First-principles data

r²SCAN gives tetragonal La3Cu2 in P4/mbm a ρ × λ (worst axis) of 18.4 ×10⁻¹⁶ Ω m².
r²SCAN gives tetragonal ZrGeTe in P4/nmm a ρ × λ (worst axis) of 164 ×10⁻¹⁶ Ω m².